First-principles data

| Compound | Space group | Method | Magnetisation [T] | Spin polarisation at Fermi level [%] |
|---|---|---|---|---|
| Y₁₂Co₆Ni | No. 204 | r²SCAN | 0.006 | 52 |
| BaNiRuAs₂ | No. 119 | r²SCAN | 0.051 | 30 |